Calculated properties

We ran r2SCAN on La3ZnSi2 (Pnma) and found that its single-crystal elastic constant C44 is 39.3 GPa, its single-crystal elastic constant C55 is 23.2 GPa and its single-crystal elastic constant C66 is 40.7 GPa.

We ran r2SCAN+U on Cu3Fe2(SeO3)6 (P21/c, No. 14) and found that its single-crystal elastic constant C11 is 121 GPa, its single-crystal elastic constant C12 is 32.4 GPa, its single-crystal elastic constant C13 is 33.8 GPa, its single-crystal elastic constant C22 is 61.3 GPa, its single-crystal elastic constant C23 is 47.1 GPa and its single-crystal elastic constant C33 is 143 GPa.

When TiV2O6 (Cm, No. 8) is calculated with r2SCAN+U, the single-crystal elastic constant C11 is 208 GPa, the single-crystal elastic constant C12 is 90.0 GPa, the single-crystal elastic constant C13 is 99.3 GPa, the single-crystal elastic constant C22 is 356 GPa, the single-crystal elastic constant C23 is 107 GPa and the single-crystal elastic constant C33 is 307 GPa.

When Nb3TeICl6 (P3m1, No. 156) is calculated with r2SCAN+rVV10, the single-crystal elastic constant C11 is 88.5 GPa, the single-crystal elastic constant C12 is 23.5 GPa, the single-crystal elastic constant C13 is 3.1 GPa, the single-crystal elastic constant C33 is 27.0 GPa, the single-crystal elastic constant C44 is 4.2 GPa and the single-crystal elastic constant C14 is -0.6 GPa.